Simulation summary

Task: estimate the r²SCAN+rVV10 result for amorphous C-B-H (25 at.% B and 14 at.% H, balance C, mass density 2.478 g cm⁻³) (remark: a learned potential made the glass).
Answer: vibrational entropy S_vib at 300 K 0.630 k_B per atom and ZPE 172 meV atom⁻¹

Q: What does r²SCAN+rVV10 give for amorphous silicon boron aluminum oxynitride (B/(Si+B+Al) = 0.12, Al/(Si+B+Al) = 0.1, N/(N+O) = 0.2) (remark: a learned potential made the glass)?
A: The vibrational entropy S_vib at 300 K is 1.55 k_B per atom and the ZPE is 108 meV atom⁻¹.

Task: estimate the r2SCAN meta-GGA result for amorphous W₀.₅₈Co₀.₀₅B₀.₃₇ (remark: a learned potential made the glass).
Answer: vibrational entropy S_vib at 300 K 3.09 k_B per atom and ZPE 55.6 meV atom⁻¹

Task: estimate the r²SCAN+rVV10 result for amorphous Zr₀.₆₂La₀.₃₈O₁.₈₁ (remark: a learned potential made the glass).
Answer: vibrational entropy S_vib at 300 K 2.60 k_B per atom and ZPE 61.1 meV atom⁻¹

Task: estimate the r²SCAN+rVV10 result for amorphous boron silicon aluminum oxynitride (Si/(B+Si+Al) = 0.33, Al/(B+Si+Al) = 0.32, N/(N+O) = 0.38) (remark: a learned potential made the glass).
Answer: vibrational entropy S_vib at 300 K 1.42 k_B per atom and ZPE 112 meV atom⁻¹

Q: What does r²SCAN+rVV10 give for amorphous silicon-boron (60 at.% Si and 40 at.% B, mass density 1.956 g cm⁻³) (remark: a learned potential made the glass)?
A: The vibrational entropy S_vib at 300 K is 2.02 k_B per atom and the ZPE is 75.5 meV atom⁻¹.

Q: What does r²SCAN+rVV10 give for amorphous Ge₀.₄₃As₀.₁₇Se₀.₄ (remark: a learned potential made the glass)?
A: The vibrational entropy S_vib at 300 K is 4.68 k_B per atom and the ZPE is 27.7 meV atom⁻¹.

Q: What does r²SCAN+rVV10 give for amorphous In₀.₃₉Zn₀.₃₂Sn₀.₂₉O₁.₄₈ (remark: a learned potential made the glass)?
A: The vibrational entropy S_vib at 300 K is 2.65 k_B per atom and the ZPE is 61.9 meV atom⁻¹.

Task: estimate the r2SCAN meta-GGA result for amorphous Fe₀.₆₉Co₀.₁₄B₀.₁₇ (remark: a learned potential made the glass).
Answer: vibrational entropy S_vib at 300 K 3.09 k_B per atom and ZPE 46.5 meV atom⁻¹

Q: What does r2SCAN meta-GGA give for amorphous Fe₀.₆₁Co₀.₁₆Si₀.₁₁B₀.₁₂ (remark: a learned potential made the glass)?
A: The vibrational entropy S_vib at 300 K is 3.09 k_B per atom and the ZPE is 46.5 meV atom⁻¹.

Task: estimate the r²SCAN+rVV10 result for amorphous silicon magnesium boron oxynitride (Mg/(Si+Mg+B) = 0.39, B/(Si+Mg+B) = 0.08, N/(N+O) = 0.27) (remark: a learned potential made the glass).
Answer: vibrational entropy S_vib at 300 K 1.64 k_B per atom and ZPE 98.0 meV atom⁻¹

Q: What does r²SCAN+rVV10 give for amorphous aluminum yttrium silicon hafnium oxynitride (Y/(Al+Y+Si+Hf) = 0.24, Si/(Al+Y+Si+Hf) = 0.19, Hf/(Al+Y+Si+Hf) = 0.12, N/(N+O) = 0.19) (remark: a learned potential made the glass)?
A: The vibrational entropy S_vib at 300 K is 1.92 k_B per atom and the ZPE is 84.2 meV atom⁻¹.